| crystal | functional | remark | result |
|---|---|---|---|
| amorphous Ga36Sn35Zn29 oxide | r²SCAN | a learned potential made the glass | ε(0) 13.063 |
| glassy Si$_{93}$O$_7$ (density 2.329 g/cm³) | r²SCAN | a learned potential made the glass | ε(0) 15.380 |
| amorphous Ta43Y35Hf22 oxide | r²SCAN | a learned potential made the glass | ε(0) 20.407 |
| glassy 86.4SiO$_2$–13.6Ga$_2$O$_3$ (mol%) | r²SCAN | a learned potential made the glass | ε(0) 4.908 |
| glassy As$_{25}$Se$_{60}$Te$_{15}$ | r2SCAN+rVV10 | a learned potential made the glass | static permittivity ε$_s$ 14.8 |
| glassy 70.1HfO$_2$–29.9Ta$_2$O$_5$ (mol%) | r²SCAN | a learned potential made the glass | ε(0) 20.054 |
| glassy 63.6HfO$_2$–15.6Al$_2$O$_3$–20.8SiO$_2$ (mol%) | r²SCAN | a learned potential made the glass | ε(0) 12.649 |
| glassy 93.6SiO$_2$–6.4La$_2$O$_3$ (mol%) | r²SCAN | a learned potential made the glass | ε(0) 6.304 |
| amorphous Hf79Al15La6 oxide | r²SCAN | a learned potential made the glass | ε(0) 18.448 |
| glassy 65.5HfO$_2$–14.9Al$_2$O$_3$–19.5TiO$_2$ (mol%) | r²SCAN | a learned potential made the glass | ε(0) 18.789 |
| glassy C$_{53}$B$_{28}$Si$_{19}$ (density 2.455 g/cm³) | r²SCAN | a learned potential made the glass | ε(0) 12.225 |
| glassy 21.2In$_2$O$_3$–32.7ZnO–31.5SnO$_2$–14.5HfO$_2$ (mol%) | r²SCAN | a learned potential made the glass | ε(0) 16.224 |